Calculated properties

According to r2SCAN+rVV10, CaSb2O4 [No. 12] has an energy above the ground-state hull of 16 meV per atom, an E_coh of 4.81 eV atom⁻¹, a crystal density of 5.04 g cm⁻³ and an E_form (SOC) of -2.053 eV atom⁻¹.

At the r2SCAN+rVV10 level, Sn4SiS6 [No. 9] shows an energy above the ground-state hull of 105 meV per atom, an E_coh of 3.86 eV atom⁻¹, a crystal density of 3.83 g cm⁻³ and an E_form (SOC) of -0.475 eV atom⁻¹.

According to r²SCAN, SrLaAgS3 [Pnma] has an energy above the ground-state hull of 34 meV per atom, an E_coh of 4.80 eV atom⁻¹ and a crystal density of 4.96 g cm⁻³.

At the r2SCAN+U level, Pu3YK4O12 [No. 2] shows an energy above the ground-state hull of 34 meV per atom and a crystal density of 6.29 g cm⁻³.

According to r²SCAN, TlBiW2O8 [C2/c] has an energy above the ground-state hull of 0.0 meV per atom, an E_coh of 5.59 eV atom⁻¹, a crystal density of 9.02 g cm⁻³ and an E_form (SOC) of -1.935 eV atom⁻¹.

According to r2SCAN+rVV10, AuK2AsI6 [No. 146] has an energy above the ground-state hull of 55 meV per atom, an E_coh of 2.46 eV atom⁻¹, a crystal density of 4.79 g cm⁻³ and an E_form (SOC) of -0.697 eV atom⁻¹.

According to r²SCAN, Al2S3 [No. 141] has an energy above the ground-state hull of 0.0 meV per atom, an E_coh of 4.45 eV atom⁻¹ and a crystal density of 2.68 g cm⁻³. Experimentally, Al2S3 (P61) has a cohesive energy of 4.59 eV per atom (heats of formation). Experimentally, Al2S3 (wurtzite) has a density of 2550 kg/m³.

According to r2SCAN+rVV10, GeP [Cmc21] has an energy above the ground-state hull of 0.0 meV per atom, an E_coh of 3.82 eV atom⁻¹ and a crystal density of 3.91 g cm⁻³. When GeP (tetragonal high-pressure phase (distorted NaCl), quenched, I4mm) is measured, the density is 4.9 g/cm³ (X-ray density).

At the r2SCAN+rVV10 level, C2H4N4 [No. 9] shows an energy above the ground-state hull of 259 meV per atom, an E_coh of 4.37 eV atom⁻¹ and a crystal density of 1.50 g cm⁻³.

At the r2SCAN+rVV10 level, C13H9ClO4 [No. 4] shows an energy above the ground-state hull of 291 meV per atom, an E_coh of 5.21 eV atom⁻¹ and a crystal density of 1.63 g cm⁻³.

According to r2SCAN+rVV10, Cs2LiRuI6 [P-3m1] has an energy above the ground-state hull of 2 meV per atom, an E_coh of 2.91 eV atom⁻¹, a crystal density of 5.00 g cm⁻³ and an E_form (SOC) of -1.039 eV atom⁻¹.

At the r²SCAN level, SrCuTeO5 [C2/c] shows an energy above the ground-state hull of 55 meV per atom, an E_coh of 4.38 eV atom⁻¹, a crystal density of 5.70 g cm⁻³ and an E_form (SOC) of -1.600 eV atom⁻¹.

According to r²SCAN, LiTaN2 [C2/c] has an energy above the ground-state hull of 9 meV per atom, an E_coh of 6.04 eV atom⁻¹, a crystal density of 8.77 g cm⁻³ and an E_form (SOC) of -1.264 eV atom⁻¹.

According to r²SCAN, Ti2ZnMgO6 [No. 146] has an energy above the ground-state hull of 4 meV per atom, an E_coh of 5.91 eV atom⁻¹ and a crystal density of 4.55 g cm⁻³.

According to r2SCAN+rVV10, AgTlK2Br5 [No. 36] has an energy above the ground-state hull of 47 meV per atom, an E_coh of 2.83 eV atom⁻¹, a crystal density of 4.69 g cm⁻³ and an E_form (SOC) of -1.169 eV atom⁻¹.

According to r2SCAN+rVV10, UNa2GeTe4 [No. 10] has an energy above the ground-state hull of 37 meV per atom, an E_coh of 3.62 eV atom⁻¹ and a crystal density of 5.88 g cm⁻³.